DFT results

compound; space group; theory; electron density-of-states effective mass [m0]; 300 K effective density of conduction-band states NC [cm⁻³]; CB1–CB2 separation [eV]; hole effective mass [m0]; effective hole mass for density of states calculations [m0]; effective density of states for holes at T = 300 K [cm⁻³]
CaYAgS3; C2/m; r2SCAN meta-GGA; 0.50; 9e+18; 0.74; 0.62; 1.2; 3.4e+19